DFT results

R-diniobium pentoxide, evaluated at temperature T = 300 K
functional: r²SCAN
lattice thermal conductivity (a): 7.1 W/(m K)
lattice thermal conductivity (b): 11 W/(m K)
lattice thermal conductivity (c): 10 W/(m K)
expt.: Nb2O5 (amorphous): thermal conductivity = 1 W/(m K) (film, 298 K, before heating, picosecond thermoreflectance)

Sm₃Cu₃Sb₄ (space group #220), evaluated at temperature T = 600 K
functional: r²SCAN
lattice thermal conductivity: 1.2 W/(m K)
isotopically pure lattice thermal conductivity: 1.3 W/(m K)
lattice thermal conductivity in 100 nm grains: 1.0 W/(m K)
lattice thermal diffusivity: 0.67 mm²/s
isochoric heat capacity: 1.82 MJ/(m³ K)
heat capacity weighted anharmonic linewidth percent of frequency: 2.6

Al₅P₃S₃ (space group #25), evaluated at temperature T = 300 K
functional: r²SCAN
lattice thermal conductivity (a): 40 W/(m K)
lattice thermal conductivity (b): 16 W/(m K)
lattice thermal conductivity (c): 24 W/(m K)

Sr₂PrSbO₆ (space group #14), evaluated at temperature T = 600 K
functional: r²SCAN
lattice thermal conductivity: 1.5 W/(m K)
isotopically pure lattice thermal conductivity: 1.5 W/(m K)
lattice thermal conductivity in 100 nm grains: 1.4 W/(m K)
lattice thermal diffusivity: 0.57 mm²/s
isochoric heat capacity: 2.62 MJ/(m³ K)
heat capacity weighted anharmonic linewidth percent of frequency: 7.2

GeSbP (space group #6), evaluated at temperature T = 600 K
functional: r2SCAN+rVV10
lattice thermal conductivity: 4.9 W/(m K)
isotopically pure lattice thermal conductivity: 5.0 W/(m K)
lattice thermal conductivity in 100 nm grains: 3.1 W/(m K)
lattice thermal diffusivity: 3.1 mm²/s
isochoric heat capacity: 1.59 MJ/(m³ K)
heat capacity weighted anharmonic linewidth percent of frequency: 1.3

CuMgZn₂Se₄ (space group #121), evaluated at temperature T = 300 K
functional: r²SCAN
remark: metallic, and in good metals electrons carry most of the heat; the lattice part leaves out scattering by electrons, so may be too high
lattice thermal conductivity (a): 9.3 W/(m K)
lattice thermal conductivity (b): 9.3 W/(m K)
lattice thermal conductivity (c): 9.2 W/(m K)

CsYZnSe₃ (space group #63), evaluated at temperature T = 600 K
functional: r2SCAN+rVV10
lattice thermal conductivity: 0.83 W/(m K)
isotopically pure lattice thermal conductivity: 0.84 W/(m K)
lattice thermal conductivity in 100 nm grains: 0.73 W/(m K)
lattice thermal diffusivity: 0.60 mm²/s
isochoric heat capacity: 1.39 MJ/(m³ K)
heat capacity weighted anharmonic linewidth percent of frequency: 4.6

BiAlTeO₆ (space group #163), evaluated at temperature T = 600 K
functional: r²SCAN
lattice thermal conductivity: 3.4 W/(m K)
isotopically pure lattice thermal conductivity: 3.4 W/(m K)
lattice thermal conductivity in 100 nm grains: 2.8 W/(m K)
lattice thermal diffusivity: 1.1 mm²/s
isochoric heat capacity: 3.04 MJ/(m³ K)
heat capacity weighted anharmonic linewidth percent of frequency: 2.7

SrPd₄O₈ (space group #166), evaluated at temperature T = 600 K
functional: r²SCAN
lattice thermal conductivity: 4.3 W/(m K)
isotopically pure lattice thermal conductivity: 4.3 W/(m K)
lattice thermal conductivity in 100 nm grains: 3.7 W/(m K)
lattice thermal diffusivity: 1.7 mm²/s
isochoric heat capacity: 2.53 MJ/(m³ K)
heat capacity weighted anharmonic linewidth percent of frequency: 2.9

Rb₃NaTh₂S₆ (space group #12), evaluated at temperature T = 300 K
functional: r2SCAN+rVV10
lattice thermal conductivity: 1.6 W/(m K)
isotopically pure lattice thermal conductivity: 1.6 W/(m K)
lattice thermal conductivity in 100 nm grains: 1.2 W/(m K)
lattice thermal diffusivity: 1.2 mm²/s
isochoric heat capacity: 1.35 MJ/(m³ K)
heat capacity weighted anharmonic linewidth percent of frequency: 2.4

Ge₄TeSe₃ (space group #160), evaluated at temperature T = 300 K
functional: r2SCAN+rVV10
lattice thermal conductivity: 2.2 W/(m K)
isotopically pure lattice thermal conductivity: 2.2 W/(m K)
lattice thermal conductivity in 100 nm grains: 1.9 W/(m K)
lattice thermal diffusivity: 1.3 mm²/s
isochoric heat capacity: 1.65 MJ/(m³ K)
heat capacity weighted anharmonic linewidth percent of frequency: 2.8

Ba(SCN)Cl (space group #11), evaluated at temperature T = 300 K
functional: r²SCAN
lattice thermal conductivity: 1.3 W/(m K)
isotopically pure lattice thermal conductivity: 1.3 W/(m K)
lattice thermal conductivity in 100 nm grains: 1.0 W/(m K)
isochoric heat capacity: 1.44 MJ/(m³ K)